Calculated properties

According to DFT-PBE, Mg3Zn2O5 (C2/m) has a shortest interatomic distance of 2.115 angstrom.
At the DFT-PBEsol level, Ta3Ge5Si (C2, monoclinic) shows a shortest interatomic distance of 2.604 angstrom.
At the DFT-PBEsol level, CoIrGe2 (P21, monoclinic) shows a shortest interatomic distance of 2.362 angstrom.